Simulation summary

formula	symmetry	method	calculated energy gap [eV]
CsRbNpCl6	P-31c, trigonal	HSE	3.6